Simulation summary

HfMgSc3 in No. 11 | r²SCAN | d_NN(Sc–Hf): 3.12 Å | d_NN(Sc–Mg): 3.18 Å
Pt2Ni5Mo2 in No. 12 | r²SCAN | d_NN(Mo–Ni): 2.42 Å | first-neighbor distance r(Ni–Ni): 2.55 Å | d_NN(Ni–Pt): 2.56 Å
TiInRbF6 in No. 8 | r2SCAN+U | d_NN(Ti–F): 1.84 Å | d_NN(In–F): 2.51 Å | d_NN(Rb–F): 2.86 Å
ZnLi10P4S16 in No. 1 | r²SCAN | d_NN(P–S): 2.00 Å | d_NN(Zn–S): 2.32 Å | d_NN(Li–S): 2.37 Å
TbKO2 in No. 166 | r²SCAN | d_NN(Tb–O): 2.32 Å | d_NN(K–O): 2.79 Å
Fe12Nd2P7 in No. 174 | r²SCAN | d_NN(Fe–P): 2.19 Å | d_NN(Nd–P): 2.91 Å
Mg14NiZn in P-6m2 | r²SCAN | d_NN(Mg–Ni): 2.94 Å | first-neighbor distance r(Mg–Mg): 2.98 Å | d_NN(Mg–Zn): 3.05 Å
Nb3Mo3B4 in Amm2 | r²SCAN | first-neighbor distance r(B–B): 1.86 Å | d_NN(Mo–B): 2.39 Å | d_NN(Nb–B): 2.42 Å
AgPt6Pd in No. 38 | r²SCAN | first-neighbor distance r(Pt–Pt): 2.69 Å | d_NN(Pd–Pt): 2.73 Å | d_NN(Pt–Ag): 2.76 Å
Tm2HoK3S6 in No. 12 | r2SCAN+rVV10 | d_NN(Tm–S): 2.71 Å | d_NN(Ho–S): 2.73 Å | d_NN(K–S): 3.14 Å
ScGa in Cmcm | r²SCAN | first-neighbor distance r(Ga–Ga): 2.53 Å | d_NN(Sc–Ga): 2.86 Å
Ti5Bi4Sr2O18 in No. 1 | r²SCAN | d_NN(Ti–O): 1.74 Å | d_NN(Bi–O): 2.18 Å | d_NN(Sr–O): 2.52 Å
gamma-MoCuO4 | r²SCAN | d_NN(Mo–O): 1.70 Å | d_NN(Cu–O): 1.90 Å
Cs6UO6 in R-3 | r2SCAN+rVV10 | d_NN(U–O): 2.11 Å | d_NN(Cs–O): 2.83 Å
SnAu2AgTe4 in No. 121 | r2SCAN+rVV10 | d_NN(Au–Te): 2.70 Å | d_NN(Ag–Te): 2.74 Å | d_NN(Sn–Te): 2.81 Å
S in No. 5 | r2SCAN+rVV10 | first-neighbor distance r(S–S): 2.06 Å